First-principles data

| Compound | Space group | Theory | Result |
|---|---|---|---|
| Fe3Ir3Ga2 | #47 | r2SCAN | energy above hull (E_hull) 55 meV atom⁻¹; atomisation energy per atom 5.41 eV atom⁻¹; DOS(E_F) 0.40 per eV per atom; unrenormalized Sommerfeld coefficient γ_0 7.44 mJ/(mol K²); D_calc 13.76 g cm⁻³; ΔE_f with SOC -0.268 eV atom⁻¹ |
| BaPdGeSi2 | #107 | r2SCAN | energy above hull (E_hull) 54 meV atom⁻¹; atomisation energy per atom 4.39 eV atom⁻¹; DOS(E_F) 0.33 per eV per atom; unrenormalized Sommerfeld coefficient γ_0 3.95 mJ/(mol K²); D_calc 5.99 g cm⁻³ |